DFT results

With r2SCANh, we obtain for Cd3I5 (C2/m) a formation energy from the elements of -0.71 eV/atom.
Calculations on K4PaPu3Te8 (R-3m, No. 166) with r2SCAN+rVV10 yield a formation energy from the elements of -1.41 eV/atom.
In the lab, Th7Rh3 (P63mc) shows a formation enthalpy of -757.3 kJ/mol, or -0.7849 eV/atom (hexagonal, 298 K). Calculations on Th7Rh3 (P63mc, No. 186) with r2SCAN+rVV10 yield a formation energy from the elements of -0.59 eV/atom.
Calculations on Rb2Ti4H3F21 (P-1) with DFT (r2SCAN) yield a formation energy from the elements of -3.23 eV/atom.
With r2SCAN+SOC, we obtain for Zr2Cu2Ag2InAl (P-4m2, No. 115) a formation energy from the elements of -0.21 eV/atom.
With DFT (r2SCAN), we obtain for Co2PdPt8 (C2/m) a formation energy from the elements of -0.09 eV/atom.
Calculations on Sc2SbS (R-3m, No. 166) with DFT (r2SCAN) yield a formation energy from the elements of -1.56 eV/atom.
Calculations on WPt4Ni3 (I4/mmm, No. 139) with PET-OMat-S (machine-learned potential) yield a formation energy from the elements of -0.18 eV/atom.